Calculated properties

At the DFT (PBE) level, LaCo2Pt3 [P6/mmm] shows a ΔH_f of -0.5 eV per atom.
At the r2SCAN meta-GGA level, Ta5Ni2Ge3 [Cmc2_1] shows a ΔH_f of -0.3 eV per atom.
At the r2SCAN meta-GGA level, HfSiAs [P4/nmm] shows a ΔH_f of -0.7 eV per atom.
At the rVV10 level, TiW7 [Im-3m] shows a ΔH_f of -0.1 eV per atom.
At the HSEsol level, NbS4 [P-1] (NSP calculation) shows a ΔH_f of -0.8 eV per atom.
According to r2SCAN meta-GGA, V2IrN [P6_3/mmc] has a ΔH_f of -0.9 eV per atom.
According to r2SCAN+rVV10, AgLuS2 [I4_1md] has a ΔH_f of -1.5 eV per atom.
At the r2SCAN meta-GGA level, Ti5Tc2C4 [I4/mmm] shows a ΔH_f of -0.7 eV per atom.
According to r2SCAN meta-GGA, KCu4Te5 [Immm] has a ΔH_f of -0.3 eV per atom.
At the r2SCAN+rVV10 level, PbSbF7 [P-1] shows a ΔH_f of -2.6 eV per atom.
According to r2SCAN meta-GGA, LiIrO3 [Pmma] has a ΔH_f of -1.2 eV per atom.
According to r2SCAN meta-GGA, NaHoIn7 [P4/mmm] has a ΔH_f of -0.3 eV per atom.
At the r2SCAN meta-GGA level, YScGe [P-62m] shows a ΔH_f of -0.9 eV per atom.
According to r2SCAN meta-GGA, ZrAuIn2 [P4/mmm] has a ΔH_f of -0.5 eV per atom.
At the r2SCAN meta-GGA level, La3Zn2Ag [P-3m1] shows a ΔH_f of -0.3 eV per atom.
At the DFT (PBEsol) level, TaNbCN [Pmm2] shows a ΔH_f of -0.8 eV per atom.
According to r2SCAN+rVV10, TaNbTe2I2 [Cm] has a ΔH_f of -0.5 eV per atom.
According to DFT (PBEsol), Na2SrSe2 [P-3m1] has a ΔH_f of -1.4 eV per atom.
At the r2SCAN meta-GGA level, Ba3Au2O6 [Pmmm] shows a ΔH_f of -1.8 eV per atom.
At the HSE06 hybrid DFT level, K5Na3O4 [Amm2] shows a ΔH_f of -1.0 eV per atom.
At the BLYP level, CdZnS2 [P-4m2] shows a ΔH_f of -0.8 eV per atom.
At the r2SCAN+rVV10 level, CaGeTe2 [P4/mmm] shows a ΔH_f of -0.9 eV per atom.
According to r2SCAN+rVV10, MgIrCuSn [F-43m] has a ΔH_f of -0.2 eV per atom.
At the r2SCAN meta-GGA level, Cs3AuSn4 [P-4m2] shows a ΔH_f of -0.4 eV per atom.
According to r2SCAN meta-GGA, CaCdIn4Sn2 [P4/mmm] has a ΔH_f of -0.1 eV per atom.
At the r2SCAN meta-GGA level, FrBiF6 [Fm-3m] shows a ΔH_f of -2.4 eV per atom.
At the r2SCAN+rVV10 level, Ba2AcPaO6 [R-3] shows a ΔH_f of -3.6 eV per atom.
According to PET-OMat-S (machine-learned potential), NbTaW2 [P4/mmm] has a ΔH_f of -0.1 eV per atom.
At the DFT (PBE) level, SrPdBi [Pnma] shows a ΔH_f of -0.8 eV per atom.
At the r2SCAN meta-GGA level, MgCoSi [P4/nmm] shows a ΔH_f of -0.3 eV per atom.
At the r2SCAN meta-GGA level, BaZnSn [P6_3/mmc] shows a ΔH_f of -0.6 eV per atom.
According to r2SCAN meta-GGA, LiTaTeO6 [R3] has a ΔH_f of -2.1 eV per atom.